Calculated properties

DFT (PBEsol) predicts that Hf4InC2Sb in P-6m2 (remark: doubtful: the average over energy may be far from the value at the Fermi level itself, and can even change the other way) has a N(E) within ~0.2 eV of EF of 0.325 states/eV per atom.
DFT (LDA) predicts that LaNiGa3 in I4mm (+1.5% uniaxial strain along [001]) has a N(E) within ~0.2 eV of EF of 0.514 states/eV per atom.